| crystal | space group | theory | result |
|---|---|---|---|
| NaTlRuBr6 | C2 | r2SCAN+rVV10 | electron density of states mass 9.5 m_e; effective density of conduction states at 300 K 7.3e+20 per cm³; distance to the next conduction band of its spin 0.00 eV; hole mass 4.4 m_e; hole density of states mass 4.1 m_e; effective density of valence states at 300 K 2e+20 per cm³ |
| tetragonal Cs2(N3)I | P4/mbm, No. 127 | r2SCAN+rVV10 | electron density of states mass 0.67 m_e; effective density of conduction states at 300 K 1.4e+19 per cm³; distance to the next conduction band 0.20 eV; hole mass 4.8 m_e; hole density of states mass 8.8 m_e; effective density of valence states at 300 K 6.6e+20 per cm³ |
| monoclinic RbAgPu2Br8 | P2/m, No. 10 | r2SCAN+rVV10 | electron density of states mass 17 m_e; effective density of conduction states at 300 K 1.8e+21 per cm³; distance to the next conduction band of its spin 0.11 eV; hole density of states mass 28 m_e; effective density of valence states at 300 K 3.8e+21 per cm³; distance to the next valence band of its spin 0.09 eV |
| tetragonal Li2SrSnS4 | I-42m, No. 121 | DFT-r2SCAN | electron density of states mass 0.74 m_e; effective density of conduction states at 300 K 1.6e+19 per cm³; distance to the next conduction band 1.31 eV; hole mass 0.98 m_e; hole density of states mass 0.99 m_e; effective density of valence states at 300 K 2.5e+19 per cm³ |
| monoclinic KNpCl5 | C2/c, No. 15 | r2SCAN+rVV10 | electron density of states mass 17 m_e; effective density of conduction states at 300 K 1.8e+21 per cm³; distance to the next conduction band of its spin 0.06 eV; hole mass 11 m_e; hole density of states mass 12 m_e; effective density of valence states at 300 K 1.1e+21 per cm³ |